Calculated properties

| Crystal | Method | Remark | Result |
|---|---|---|---|
| a-Al$_{0.8}$Ca$_{0.2}$O$_{0.685}$N$_{0.476}$ | r2SCAN+rVV10 | a learned potential made the glass; this method failed its lab check; its conductivities tend to be low | κ$_{AF}$ at 600 K 1.55 W/m-K |
| a-C$_{90}$H$_{10}$ (density 2.588 g/cm³) | r2SCAN+rVV10 | a learned potential made the glass; this method failed its lab check; its conductivities tend to be low | κ$_{AF}$ at 100 K 0.437 W/m-K; κ$_{AF}$ at 150 K 0.821 W/m-K; κ$_{AF}$ at 200 K 1.21 W/m-K; κ$_{AF}$ at 250 K 1.57 W/m-K; κ$_{AF}$ at 400 K 2.36 W/m-K; κ$_{AF}$ at 500 K 2.68 W/m-K |
| amorphous 55Al$_2$O$_3$–29La$_2$O$_3$–16Nb$_2$O$_5$ (mol%) | r2SCAN+rVV10 | a learned potential made the glass; this method failed its lab check; its conductivities tend to be low | κ$_{AF}$ at 600 K 1.03 W/m-K |
| a-Si$_{0.5}$La$_{0.31}$Zr$_{0.19}$O$_{0.942}$N$_{0.602}$ | r2SCAN+rVV10 | a learned potential made the glass; this method failed its lab check; its conductivities tend to be low | κ$_{AF}$ at 600 K 0.819 W/m-K |
| amorphous Si83Sr17 oxynitride with 67% N | r2SCAN+rVV10 | a learned potential made the glass; this method failed its lab check; its conductivities tend to be low | κ$_{AF}$ at 600 K 1.14 W/m-K |
| amorphous 73.4HfO$_2$–15.8Al$_2$O$_3$–10.8Ta$_2$O$_5$ (mol%) | r2SCAN+rVV10 | a learned potential made the glass; this method failed its lab check; its conductivities tend to be low | κ$_{AF}$ at 100 K 0.372 W/m-K; κ$_{AF}$ at 150 K 0.528 W/m-K; κ$_{AF}$ at 200 K 0.652 W/m-K; κ$_{AF}$ at 250 K 0.746 W/m-K; κ$_{AF}$ at 400 K 0.906 W/m-K; κ$_{AF}$ at 500 K 0.957 W/m-K |
| amorphous Hf59Ti41 oxide | r2SCAN+rVV10 | a learned potential made the glass; this method failed its lab check; its conductivities tend to be low | κ$_{AF}$ at 600 K 1.07 W/m-K |
| a-Sb$_{43}$Si$_{20}$Te$_{37}$ | r2SCAN+rVV10 | a learned potential made the glass; this method failed its lab check; its conductivities tend to be low | κ$_{AF}$ at 600 K 0.132 W/m-K |